* Cu₃STe₃V (#160): DFT (r2SCAN) molar heat capacity at constant volume at 50 K 66.4 J/(mol K), molar heat capacity at constant volume at 100 K 128.0 J/(mol K), molar heat capacity at constant volume at 200 K 172.8 J/(mol K), molar heat capacity at constant volume at 298 K 186.4 J/(mol K), molar heat capacity at constant volume at 600 K 196.0 J/(mol K), molar heat capacity at constant volume at 1000 K 198.4 J/(mol K)